DFT results

C31H19N3 in Cc, -1% biaxial strain in the (001) plane | r²SCAN+D3(BJ) | mean in-plane stress, positive in tension -0.168 GPa